formula & space group & case & method & density of states within about 0.4 eV of the Fermi level [states/eV per atom] \\
\hline
Mg14GaSn & Amm2 & - & optB86b-vdW & 0.385 \\
Nb2W3Si3C8 & P3m1 & Ga substituting for Si (site 1 of 3), 16.7% Ga & MS-B86bl & 0.428 \\